Q: What does HSE06 give for the sulvanite copper niobium sulfide (100) surface (half a layer of Cu termination above 2 S, from the bulk band edges)?
A: The surface electron affinity is 2.7 eV.

Q: What does HSE06 give for the α-cesium pentaborate (001) surface (half a layer of O termination above 2 O, half a layer of B, B, half a layer of B, half a layer of O and O, from the bulk band edges)?
A: The surface electron affinity is 1.9 eV.

Q: What does r2SCAN+U give for the Ba₂F₆Ni (103) surface (space group I4/mmm) (half a layer of F termination above F and F, from the bulk band edges)?
A: The surface electron affinity is 2.5 eV.

Task: estimate the r2SCAN+U result for the (110) surface of CoGeO3 (space group C2/c) (ending in O over Co, from the bulk band edges).
Answer: surface electron affinity 4.5 eV

Q: What does HSE06 give for the InO₆V₂ (010) surface (space group C2) (InO₂ termination above V, from the bulk band edges)?
A: The surface electron affinity is 4.4 eV.

Task: estimate the r2SCAN result for the half-Heusler IrSbTi (111) surface (Sb termination above Ir, from the bulk band edges).
Answer: surface electron affinity 3.8 eV